Calculated properties

Formula	Symmetry	Theory	Result
CaRh₂Sn₂	I4/mmm	DFT-r2SCAN	bare conduction-electron plasma energy Ep 4.09 eV; lowest bare plasma energy over all polarisations 3.60 eV; lowest volume plasmon energy Ep 12.16 eV; −ε1/ε2 at 633 nm 0.05; solar energy absorption of an opaque layer 46 %; visible light transmittance of a 10 nm film 34 %
Th2CoAu	P21/m	DFT-r2SCAN	bare conduction-electron plasma energy Ep 3.91 eV; lowest bare plasma energy over all polarisations 3.60 eV; lowest volume plasmon energy Ep 13.18 eV; −ε1/ε2 at 633 nm 0.21; solar energy absorption of an opaque layer 35 %; visible light transmittance of a 10 nm film 19 %
Sc2MgAl	P4/mmm	DFT-r2SCAN	bare conduction-electron plasma energy Ep 3.50 eV; lowest bare plasma energy over all polarisations 2.70 eV; lowest volume plasmon energy Ep 13.28 eV; −ε1/ε2 at 633 nm 0.38; solar energy absorption of an opaque layer 40 %; visible light transmittance of a 10 nm film 31 %
Pd₇P₃	R3̄	DFT-r2SCAN	bare conduction-electron plasma energy Ep 2.94 eV; lowest bare plasma energy over all polarisations 2.87 eV; lowest volume plasmon energy Ep 18.44 eV; −ε1/ε2 at 633 nm 0.20; solar energy absorption of an opaque layer 43 %; visible light transmittance of a 10 nm film 32 %
Th3Pt4	R-3	DFT-r2SCAN	bare conduction-electron plasma energy Ep 2.80 eV; lowest bare plasma energy over all polarisations 2.38 eV; lowest volume plasmon energy Ep 13.56 eV; −ε1/ε2 at 633 nm 0.04; solar energy absorption of an opaque layer 43 %; visible light transmittance of a 10 nm film 30 %
Sc₇Ir₂Te₂	Imm2	DFT-r2SCAN	bare conduction-electron plasma energy Ep 1.40 eV; lowest bare plasma energy over all polarisations 0.58 eV; lowest volume plasmon energy Ep 14.89 eV; solar energy absorption of an opaque layer 52 %; visible light transmittance of a 10 nm film 39 %; width of the hyperbolic frequency range 0.00 eV
Y₃Pd₇Au₂	R3̄m	DFT-r2SCAN	bare conduction-electron plasma energy Ep 2.92 eV; lowest bare plasma energy over all polarisations 2.71 eV; lowest volume plasmon energy Ep 8.33 eV; −ε1/ε2 at 633 nm 0.22; solar energy absorption of an opaque layer 38 %; visible light transmittance of a 10 nm film 24 %
Ti2SbS6	C2/m	r2SCAN+rVV10	bare conduction-electron plasma energy Ep 2.00 eV; lowest bare plasma energy over all polarisations 0.44 eV; lowest volume plasmon energy Ep 8.21 eV; threshold photon energy ħω_ib for interband absorption 0.33 eV; solar energy absorption of an opaque layer 67 %; visible light transmittance of a 10 nm film 54 %
ScPdGa₄	Cmcm	DFT-r2SCAN	bare conduction-electron plasma energy Ep 4.35 eV; lowest bare plasma energy over all polarisations 3.31 eV; lowest volume plasmon energy Ep 14.58 eV; −ε1/ε2 at 633 nm 0.07; solar energy absorption of an opaque layer 36 %; visible light transmittance of a 10 nm film 14 %
TiAl₅	Cmmm	DFT-r2SCAN	bare conduction-electron plasma energy Ep 5.03 eV; lowest bare plasma energy over all polarisations 4.23 eV; lowest volume plasmon energy Ep 16.42 eV; −ε1/ε2 at 633 nm 0.05; solar energy absorption of an opaque layer 33 %; visible light transmittance of a 10 nm film 12 %
BaNi₃Sn₂	P6₃/mmc	DFT-r2SCAN	bare conduction-electron plasma energy Ep 4.27 eV; lowest bare plasma energy over all polarisations 2.60 eV; lowest volume plasmon energy Ep 11.75 eV; −ε1/ε2 at 633 nm 0.07; solar energy absorption of an opaque layer 46 %; visible light transmittance of a 10 nm film 42 %
La₃Y	Cmmm	DFT-r2SCAN	bare conduction-electron plasma energy Ep 3.67 eV; lowest bare plasma energy over all polarisations 3.42 eV; lowest volume plasmon energy Ep 9.87 eV; −ε1/ε2 at 633 nm 0.61; solar energy absorption of an opaque layer 28 %; visible light transmittance of a 10 nm film 21 %
Zr₂NbIr	P4/mmm	DFT-r2SCAN	bare conduction-electron plasma energy Ep 5.86 eV; lowest bare plasma energy over all polarisations 5.76 eV; lowest volume plasmon energy Ep 12.71 eV; −ε1/ε2 at 633 nm 0.27; solar energy absorption of an opaque layer 33 %; visible light transmittance of a 10 nm film 19 %
Sr₂BiO₄	Pbam	DFT-r2SCAN	bare conduction-electron plasma energy Ep 1.74 eV; lowest bare plasma energy over all polarisations 1.20 eV; lowest volume plasmon energy Ep 1.12 eV; threshold photon energy ħω_ib for interband absorption 2.27 eV; width of the transparency window above the plasmon 1.16 eV; solar energy absorption of an opaque layer 83 %
Ti5C4O	Immm	DFT-r2SCAN	bare conduction-electron plasma energy Ep 4.29 eV; lowest bare plasma energy over all polarisations 2.74 eV; lowest volume plasmon energy Ep 11.93 eV; solar energy absorption of an opaque layer 51 %; visible light transmittance of a 10 nm film 39 %; width of the hyperbolic frequency range 0.00 eV
Sc₅IrGa₄	P4/mmm	DFT-r2SCAN	bare conduction-electron plasma energy Ep 3.26 eV; lowest bare plasma energy over all polarisations 2.54 eV; lowest volume plasmon energy Ep 14.34 eV; −ε1/ε2 at 633 nm 0.04; solar energy absorption of an opaque layer 42 %; visible light transmittance of a 10 nm film 20 %
YZrP2	P4/mmm	DFT-r2SCAN	bare conduction-electron plasma energy Ep 5.16 eV; lowest bare plasma energy over all polarisations 5.03 eV; lowest volume plasmon energy Ep 17.52 eV; solar energy absorption of an opaque layer 54 %; visible light transmittance of a 10 nm film 45 %; width of the hyperbolic frequency range 0.00 eV
AuGe₂SiP₄	Fmm2	DFT-r2SCAN	bare conduction-electron plasma energy Ep 3.46 eV; lowest bare plasma energy over all polarisations 1.52 eV; lowest volume plasmon energy Ep 17.70 eV; solar energy absorption of an opaque layer 57 %; visible light transmittance of a 10 nm film 32 %; width of the hyperbolic frequency range 0.66 eV
YPt₂Zn₃	P6/mmm	DFT-r2SCAN	bare conduction-electron plasma energy Ep 6.36 eV; lowest bare plasma energy over all polarisations 5.16 eV; lowest volume plasmon energy Ep 7.43 eV; −ε1/ε2 at 633 nm 1.4; solar energy absorption of an opaque layer 32 %; visible light transmittance of a 10 nm film 49 %
Ca₂PtAu	Amm2	DFT-r2SCAN	bare conduction-electron plasma energy Ep 4.53 eV; lowest bare plasma energy over all polarisations 3.59 eV; lowest volume plasmon energy Ep 1.26 eV; width of the transparency window above the plasmon 0.00 eV; solar energy absorption of an opaque layer 49 %; visible light transmittance of a 10 nm film 29 %
Zr3As2P	Immm	DFT-r2SCAN	bare conduction-electron plasma energy Ep 4.92 eV; lowest bare plasma energy over all polarisations 3.29 eV; lowest volume plasmon energy Ep 18.62 eV; solar energy absorption of an opaque layer 45 %; visible light transmittance of a 10 nm film 35 %; width of the hyperbolic frequency range 0.00 eV
Sc4Au3Al	R-3m	DFT-r2SCAN	bare conduction-electron plasma energy Ep 3.72 eV; lowest bare plasma energy over all polarisations 2.84 eV; lowest volume plasmon energy Ep 12.58 eV; solar energy absorption of an opaque layer 46 %; visible light transmittance of a 10 nm film 34 %; width of the hyperbolic frequency range 0.00 eV
TaCrIr2	P4/mmm	DFT-r2SCAN	bare conduction-electron plasma energy Ep 4.19 eV; lowest volume plasmon energy Ep 14.56 eV; solar energy absorption of an opaque layer 43 %; visible light transmittance of a 10 nm film 12 %; avg. Im ε_inter for λ from 800 to 2500 nm 30
PdPt₅	Cmmm	DFT-r2SCAN	bare conduction-electron plasma energy Ep 8.43 eV; lowest bare plasma energy over all polarisations 7.53 eV; lowest volume plasmon energy Ep 22.96 eV; −ε1/ε2 at 633 nm 1.6; solar energy absorption of an opaque layer 16 %; visible light transmittance of a 10 nm film 20 %